monoclinic rubidium hydrosulfide (RbSH) (No. 11) was studied in r2SCAN+rVV10, where its heat capacity at constant volume (50 K) equals 29.1 J/(mol K), its heat capacity at constant volume (100 K) equals 45.3 J/(mol K), its heat capacity at constant volume (200 K) equals 57.9 J/(mol K), its heat capacity at constant volume (298 K) equals 62.1 J/(mol K), its heat capacity at constant volume (600 K) equals 66.0 J/(mol K) and its heat capacity at constant volume (1000 K) equals 69.0 J/(mol K). Experimentally, RbSH (α) has a heat capacity of 18.9 cal/(mol K) (298 to 403 K, constant Cp from heat content over range). Within r2SCAN meta-GGA, orthorhombic lithium zinc phosphate (LiZnPO4) (No. 33) is found to have a heat capacity at constant volume (50 K) of 17.5 J/(mol K), a heat capacity at constant volume (100 K) of 45.5 J/(mol K), a heat capacity at constant volume (200 K) of 88.9 J/(mol K), a heat capacity at constant volume (298 K) of 116.2 J/(mol K), a heat capacity at constant volume (600 K) of 152.6 J/(mol K) and a heat capacity at constant volume (1000 K) of 165.9 J/(mol K). tetragonal Ce₂Ni₂In (No. 127) was studied in r2SCAN meta-GGA, where its E_coh equals 4.38 eV/atom, its density of states at the Fermi energy equals 1.32 per eV per atom, its γ_bare equals 15.50 mJ/(mol K²) and its calculated density equals 8.38 g cm⁻³. Within PBEsol+DMFT at 600 K with a fixed double counting, cubic Y₁₂Ni₆Pb (No. 204) is found to have a spectral weight on magnetic ions normalised to the total at the poorer edge of the DMFT energy gap, assigned 0 if there is no gap or a broad band sets it of 0.00 % and an electronic heat capacity coefficient by DMFT of 65.2 mJ/(mol K²). Within PBEsol+DMFT, monoclinic AgP₂VS₆ (No. 13) is found to have a Sommerfeld coefficient γ of 76.15 mJ/(mol K²). Within r2SCAN, harmonic, at constant volume, trigonal Ca₂Al₂Ge₂Te (No. 156) is found to have a constant-volume heat capacity at 298 K (r2SCAN, harmonic approximation) of 162.4 J/(mol K). YSbTe (P4/nmm) was studied in r2SCAN+rVV10, where its E_coh equals 4.53 eV/atom, its density of states at the Fermi energy equals 0.17 per eV per atom, its γ_bare equals 1.20 mJ/(mol K²), its calculated density equals 6.70 g cm⁻³ and its formation energy with SOC equals -1.311 eV/atom. Within PBEsol+DMFT, cubic VW (No. 227) (constrained to the TaW lattice) is found to have a Sommerfeld coefficient γ of 7.698 mJ/(mol K²). Within PBEsol+DMFT, LaRu2Si2N (I4/mmm) is found to have a Sommerfeld coefficient γ of 3.858 mJ/(mol K²). Within r2SCAN meta-GGA, orthorhombic Zr₂Pt₃Ga₅ (No. 36) is found to have a distance to the convex hull of 5 meV per atom, an E_coh of 5.12 eV/atom, a density of states at the Fermi energy of 0.38 per eV per atom, a γ_bare of 8.9 mJ/(mol K²), a calculated density of 10.96 g cm⁻³ and a formation energy with SOC of -0.848 eV/atom. Fr2VI6 (R-3m) was studied in r2SCAN+U+rVV10, where its distance to the convex hull equals 54 meV per atom, its density of states at the Fermi energy equals 1.20 per eV per atom, its γ_bare equals 25.38 mJ/(mol K²), its calculated density equals 5.59 g cm⁻³ and its formation energy with SOC equals -1.031 eV/atom. Within PBEsol+DMFT, monoclinic HfZrV₂Se₈ (No. 10) (at p = 1 GPa) is found to have a Sommerfeld coefficient γ of 57.92 mJ/(mol K²). AlAsO4 (Cmmm) was studied in r2SCAN, quasi-harmonic to first order, at constant pressure, with the electrons' part, if any, where its Cp(300 K) from r2SCAN equals 97.8 J/(mol K). triclinic Ba₇Rh₂Ag₂ (No. 2) was studied in r2SCAN meta-GGA, where its distance to the convex hull equals 50 meV per atom, its E_coh equals 3.00 eV/atom, its density of states at the Fermi energy equals 0.55 per eV per atom, its γ_bare equals 14.2 mJ/(mol K²) and its calculated density equals 5.40 g cm⁻³. Within r2SCAN meta-GGA, tetragonal Ta₄Ru₅Sn (No. 123) is found to have a distance to the convex hull of 105 meV per atom, an E_coh of 6.96 eV/atom, a density of states at the Fermi energy of 0.80 per eV per atom, a γ_bare of 18.7 mJ/(mol K²), a calculated density of 14.07 g cm⁻³ and a formation energy with SOC of -0.312 eV/atom. Within PBEsol+DMFT, tetragonal La₂Ru₂GeSi (No. 99) is found to have a Sommerfeld coefficient γ of 10.776 mJ/(mol K²).